Within r2SCAN meta-GGA, Ir-193 Mossbauer data on Ir2 Mg4 Sr1 (P4$_{2}$/mnm, no. 136) is found to have an Ir isomer shift relative to Ir metal of 1.30 mm/s.

Ir-193 Mossbauer data on Ir1 Sn3 Y4 (Pmm2, no. 25) was studied in r2SCAN meta-GGA, where its Ir isomer shift relative to Ir metal equals 1.22 mm/s.

Ir-193 Mossbauer data on Ir1 La2 Ni1 (P2$_{1}$/m, no. 11) was studied in r2SCAN meta-GGA, where its Ir isomer shift relative to Ir metal equals 2.57 mm/s.